Task: estimate the r²SCAN result for Zr2Rh3In2 (R-3m).
Answer: reflectance (450 nm) 41 %, reflectance (550 nm) 49 %, reflectance (633 nm) 50 % and reflectance (650 nm) 51 %

Q: What does r²SCAN give for Ag3Al4Ga2 (P-1, triclinic)?
A: The reflectance (450 nm) is 76 %, the reflectance (550 nm) is 78 %, the reflectance (633 nm) is 80 % and the reflectance (650 nm) is 80 %.

Task: estimate the r²SCAN result for Ag3Au12Sn (P4/mmm, tetragonal).
Answer: reflectance (450 nm) 52 %, reflectance (550 nm) 63 %, reflectance (633 nm) 82 % and reflectance (650 nm) 84 %

Q: What does r²SCAN give for Zr4PdAg (Cmmm)?
A: The reflectance (450 nm) is 60 %, the reflectance (550 nm) is 60 %, the reflectance (633 nm) is 64 % and the reflectance (650 nm) is 64 %.

Q: What does r²SCAN+rVV10 give for La8PS3Se4 (R-3m, rhombohedral)?
A: The reflectance (450 nm) is 17 %, the reflectance (550 nm) is 11 %, the reflectance (633 nm) is 36 % and the reflectance (650 nm) is 44 %.

Q: What does r²SCAN give for NbWB2 (Pmc21)?
A: The reflectance (450 nm) is 49 %, the reflectance (550 nm) is 51 %, the reflectance (633 nm) is 53 % and the reflectance (650 nm) is 54 %.

Task: estimate the r²SCAN result for AuGa7Sr2 (P-4m2, tetragonal).
Answer: reflectance (450 nm) 58 %, reflectance (550 nm) 59 %, reflectance (633 nm) 59 % and reflectance (650 nm) 59 %

Q: What does r²SCAN give for CaYPtCu (Amm2)?
A: The reflectance (450 nm) is 47 %, the reflectance (550 nm) is 50 %, the reflectance (633 nm) is 58 % and the reflectance (650 nm) is 59 %.

Task: estimate the r²SCAN result for InPd2Y (Fm-3m, cubic).
Answer: reflectance (450 nm) 20 %, reflectance (550 nm) 48 %, reflectance (633 nm) 69 % and reflectance (650 nm) 72 %

Q: What does r²SCAN give for Ge4Ir3La2Ru (P-4m2, tetragonal)?
A: The reflectance (450 nm) is 45 %, the reflectance (550 nm) is 50 %, the reflectance (633 nm) is 50 % and the reflectance (650 nm) is 51 %.

Q: What does r²SCAN give for AuCaInY (P4mm, tetragonal)?
A: The reflectance (450 nm) is 52 %, the reflectance (550 nm) is 49 %, the reflectance (633 nm) is 50 % and the reflectance (650 nm) is 50 %.

Task: estimate the r²SCAN result for BaSr (Cmmm, orthorhombic).
Answer: reflectance (450 nm) 49 %, reflectance (550 nm) 55 %, reflectance (633 nm) 57 % and reflectance (650 nm) 57 %

Task: estimate the r²SCAN result for Al4Tc (Cm, monoclinic).
Answer: reflectance (450 nm) 52 %, reflectance (550 nm) 50 %, reflectance (633 nm) 48 % and reflectance (650 nm) 48 %

Q: What does r²SCAN give for AgMg3Y3Zn2 (P-62m, hexagonal)?
A: The reflectance (450 nm) is 56 %, the reflectance (550 nm) is 69 %, the reflectance (633 nm) is 70 % and the reflectance (650 nm) is 69 %.

Q: What does r²SCAN give for As4Rh6Zn (P-6m2, hexagonal)?
A: The reflectance (450 nm) is 52 %, the reflectance (550 nm) is 47 %, the reflectance (633 nm) is 49 % and the reflectance (650 nm) is 49 %.

Task: estimate the r²SCAN result for AlCa3Zn8 (R3m, rhombohedral).
Answer: reflectance (450 nm) 80 %, reflectance (550 nm) 80 %, reflectance (633 nm) 77 % and reflectance (650 nm) 76 %

Task: estimate the r²SCAN result for ScWC2 (R-3m).
Answer: reflectance (450 nm) 43 %, reflectance (550 nm) 42 %, reflectance (633 nm) 42 % and reflectance (650 nm) 42 %

Task: estimate the r²SCAN result for SbTa4 (I4/m, tetragonal).
Answer: reflectance (450 nm) 57 %, reflectance (550 nm) 53 %, reflectance (633 nm) 51 % and reflectance (650 nm) 51 %

Task: estimate the r²SCAN result for Zr3AlN (Cmcm).
Answer: reflectance (450 nm) 45 %, reflectance (550 nm) 48 %, reflectance (633 nm) 50 % and reflectance (650 nm) 50 %

Task: estimate the r²SCAN result for B2GaInNb4 (P-6m2, hexagonal).
Answer: reflectance (450 nm) 49 %, reflectance (550 nm) 45 %, reflectance (633 nm) 46 % and reflectance (650 nm) 46 %

Task: estimate the r²SCAN result for P7Pd12Sr2 (P-3, trigonal).
Answer: reflectance (450 nm) 42 %, reflectance (550 nm) 51 %, reflectance (633 nm) 56 % and reflectance (650 nm) 57 %

Task: estimate the r²SCAN result for CuHf2Zn3 (Pmm2, orthorhombic).
Answer: reflectance (450 nm) 42 %, reflectance (550 nm) 51 %, reflectance (633 nm) 55 % and reflectance (650 nm) 55 %

Q: What does r²SCAN give for Ga4PtSc5 (P4/mmm, tetragonal)?
A: The reflectance (450 nm) is 52 %, the reflectance (550 nm) is 57 %, the reflectance (633 nm) is 57 % and the reflectance (650 nm) is 58 %.

Q: What does r²SCAN give for CrPTa (P4/nmm, tetragonal)?
A: The reflectance (450 nm) is 59 %, the reflectance (550 nm) is 58 %, the reflectance (633 nm) is 55 % and the reflectance (650 nm) is 55 %.